HSE06 hybrid DFT gives Li1 Nd2 O6 Ru1 [No. 14] (remark: 4f levels left out) a theoretical least direct gap of 2.55 eV. r2SCAN meta-GGA gives O9 Ra1 Si3 Zr1 [No. 188] a theoretical least direct gap of 5.37 eV and a theoretical band gap with spin-orbit coupling of 5.20 eV. r2SCAN+rVV10 gives Na3Ba2YbBiSb2 [Amm2] a theoretical least direct gap of 0.08 eV and a theoretical band gap with spin-orbit coupling of 0.00 eV. HSE06 hybrid DFT gives Ag1 O8 W2 Y1 [No. 1] a theoretical least direct gap of 3.64 eV, a theoretical band gap with spin-orbit coupling of 3.41 eV and a theoretical least direct gap with spin-orbit coupling of 3.55 eV. HSE06 hybrid DFT gives C10H18Cl2O2 [No. 4] a theoretical least direct gap of 6.54 eV and a theoretical band gap with spin-orbit coupling of 6.47 eV. HSE06 hybrid DFT gives MnInGaO4 [Imma] a theoretical least direct gap of 1.44 eV. HSE06 hybrid DFT predicts that Bi3 S6 Sb1 [No. 11] has a theoretical least direct gap of 1.89 eV and a theoretical band gap with spin-orbit coupling of 1.47 eV. HSE06 hybrid DFT predicts that B2 Ni1 O6 Sr2 [No. 12] has a theoretical least direct gap of 5.45 eV. HSE06 hybrid DFT predicts that F5 K2 Rb1 V1 [No. 71] has a theoretical least direct gap of 2.86 eV. GW (G₀W₀@r2SCAN) gives InAlSb2 [R3m] a theoretical least direct gap of 1.29 eV, a quasiparticle weight at valence top of 0.77, a quasiparticle weight at conduction bottom of 0.78, a theoretical band gap with spin-orbit coupling of 1.06 eV and a theoretical least direct gap with spin-orbit coupling of 1.06 eV. HSE06 hybrid DFT gives Ba1 F7 Ni1 Zn1 [No. 14] a theoretical least direct gap of 2.94 eV. G₀W₀@r2SCAN gives magnesium silicide [No. 225] (on the r2SCAN structure) a theoretical least direct gap of 2.68 eV. As measured, Mg2Si (Fm-3m) has a smallest direct gap of 2.17 eV.